Calculated properties

Compound; Space group; Method; Mean plasma frequency [eV]
La4Al3; P6/mmm; r²SCAN, from the Fermi surface; 3.11
Nd2Ni2Cd; P4/mbm; r²SCAN, from the Fermi surface; 3.44
Li4Ir3F; P63/mmc; r²SCAN+rVV10, from the Fermi surface; 6.55
Ti8C2N3; C2/m; r²SCAN, from the Fermi surface; 2.87
Zr3S; P42/n; r²SCAN, from the Fermi surface; 1.58